Calculations on Fe$_{2}$Cs$_{10}$O$_{3}$Se$_{5}$ (P$\bar{3}$m1) with r²SCAN+rVV10 yield a unit cell volume of 759.0 Å³ and a number of atoms in the cell of 20. With r2SCAN, we obtain for Zn$_{2}$Re$_{6}$Zr$_{3}$Hf (P3m1) a unit cell volume (36 atoms) of 613.8 Å³. Calculations on ZrTi3CrMn3Fe4 (Pm) with r2SCAN yield a unit cell volume of 168.8 Å³ and a number of formula units Z of 1. Calculations on LuI$_{3}$O$_{9}$ (P2$_{1}$/c) with PBEsol yield a unit cell volume (52 atoms) of 741.8 Å³. Calculations on TbPdTl (P-62m) with r2SCAN yield a unit cell volume (Z = 3) of 199.3 Å³. Calculations on NiAs-type TiAs (P6$_{3}$/mmc) with WC yield a unit cell volume of 69.73 Å³ and a number of atoms in the cell of 4. With r2SCAN, we obtain for Ca5MoN5 (Pbcm) a unit cell volume of 700.9 Å³, a number of formula units Z of 4 and a volume per atom of 15.93 Å³. With rev-vdW-DF2, we obtain for GaInSSe (P3m1) a unit cell volume (4 atoms) of 102.5 Å³. Calculations on Co$_{3}$NaO$_{6}$ (C2/m) with r²SCAN+U+rVV10 yield a unit cell volume of 222.4 Å³ and a number of atoms in the cell of 20. With r2SCAN, we obtain for AlGa$_{4}$Ni$_{3}$La$_{2}$ (P$\bar{4}$m2) a unit cell volume of 180.3 Å³ and a number of formula units Z of 1. With r2SCAN, we obtain for Ti$_{7}$P$_{3}$ (P6$_{3}$mc) a unit cell volume (Z = 2) of 304.5 Å³ and a volume per atom of 15.23 Å³. Calculations on ReWS$_{4}$ (P$\bar{6}$m2) with PBE+D3(BJ) yield a unit cell volume (6 atoms) of 102.7 Å³. With MACE-MPA-0 (machine-learned potential), we obtain for SnZn$_{4}$Se$_{5}$ (R$\bar{3}$m) a unit cell volume (hexagonal axes, 30 atoms) of 622.7 Å³. With HSE06, we obtain for SnTc2O6 (P42/mnm) a unit cell volume (Z = 2) of 204.1 Å³. Calculations on GdGaO2 (P21/m) with r2SCAN yield a unit cell volume (Z = 2) of 129.0 Å³. Calculations on TaGeH (P-6m2) with r2SCAN yield a unit cell volume of 36.60 Å³, a number of atoms in the cell of 3 and a volume per atom of 12.20 Å³. Calculations on Ta$_{2}$TiB$_{2}$ (P4/mbm) with r2SCAN yield a unit cell volume (10 atoms) of 121.5 Å³ and a volume per atom of 12.15 Å³. With r²SCAN+rVV10, we obtain for EuIF (P4/nmm) a unit cell volume of 154.6 Å³ and a number of formula units Z of 2. Calculations on MgHg$_{4}$S$_{4}$Se (R3m) with PBEsol yield a unit cell volume (hexagonal axes) of 763.9 Å³ and a number of formula units Z of 3. With r2SCAN, we obtain for inverse perovskite InTi$_{3}$N a unit cell volume of 73.44 Å³ and a number of atoms in the cell of 5. With r2SCAN, we obtain for Ti3Zn2Ga (P-3m1) a unit cell volume of 91.98 Å³ and a number of formula units Z of 1. Calculations on Rh$_{2}$Nb (P6$_{3}$/mmc) with SevenNet-l3i5 (machine-learned potential) yield a unit cell volume (12 atoms) of 189.5 Å³ and a volume per atom of 15.79 Å³. Calculations on Cu$_{5}$Zr$_{3}$ (P4/mmm) with r2SCAN yield a unit cell volume (Z = 1) of 126.0 Å³. Calculations on Ba$_{2}$SbSnP (P2$_{1}$/m) with HSE06 yield a unit cell volume of 378.3 Å³, a number of formula units Z of 2 and a volume per atom of 37.83 Å³.